crystal, space group, theory, result
Hg2Cd2ZnTe5, C2, r2SCAN+rVV10, volume of the conventional unit cell 664.2 Å³; number of atoms in the cell 20
Nb2WSe4S2, R3m, r2SCAN+rVV10, volume of the conventional unit cell (hexagonal axes) 563.0 Å³; number of atoms in the cell 27; volume per atom 20.85 Å³